crystal; symmetry; theory; holes' conductivity mass on HSE06's bands [mₑ]
RbTlHfSe3; P2_1/m; a thermal average over PBEsol's bands (fitted to HSE06's, with spin-orbit coupling); 0.582